We ran r2SCAN+rVV10 on Pm-3m LaAlO3(110) on Im-3m Nb(110) (remark: this method missed its lab check) and found that its static permittivity of the film along the normal is 29.7.